Computed values

1. Rh₂CoAl intermetallic in #123: r2SCAN electric field gradient V_zz at Al -0.35 ×10²¹ V/m², asymmetry parameter η of the Al EFG tensor 0.00, Al quadrupolar coupling constant C_Q (absolute value) 1.22 MHz, highest NQR transition frequency for Al 0.367 MHz
2. Ti₄ZnGaN₂ (titanium zinc gallium nitride) in #187: r2SCAN electric field gradient V_zz at Zn -9.53 ×10²¹ V/m², asymmetry parameter η of the Zn EFG tensor 0.00, Zn quadrupolar coupling constant C_Q (absolute value) 28.1 MHz, highest NQR transition frequency for Zn 8.44 MHz, electric field gradient V_zz at Ga -14.9 ×10²¹ V/m², asymmetry parameter η of the Ga EFG tensor 0.00
3. YSc₂Sb (yttrium scandium antimonide) in #63: r²SCAN+rVV10 electric field gradient V_zz at Y -4.30 ×10²¹ V/m², asymmetry parameter η of the Y EFG tensor 0.04, electric field gradient V_zz at Sb 1.52 ×10²¹ V/m², asymmetry parameter η of the Sb EFG tensor 0.60, Sb quadrupolar coupling constant C_Q (absolute value) 19.9 MHz, highest NQR transition frequency for Sb 5.63 MHz
4. C₆H₁₇AsN₂O₅ in #2: r²SCAN+rVV10 electric field gradient V_zz at As -8.05 ×10²¹ V/m², asymmetry parameter η of the As EFG tensor 0.47, As quadrupolar coupling constant C_Q (absolute value) 60.5 MHz, highest NQR transition frequency for As 31.4 MHz